DFT results

r²SCAN+D3(BJ) run on VPt2S3Se3 [No. 8], 2D slab, 1 layer finished: cleavage energy = 0.43 J/m2
r²SCAN run on Ta3Pt4C [No. 40] finished: formation energy = -0.71 eV/atom
r²SCAN+rVV10 run on hexagonal GaN(11-20) deposited on MgAl2O4(111) finished: work of separation = 2.09 J/m², shortest distance across = 1.79 Å, interface dipole = 2.16 eV
r²SCAN run on Sr2AgGeSi2 [Fmmm] finished: permittivity at 633 nm (ε1) = 14, permittivity at 633 nm (ε2) = 13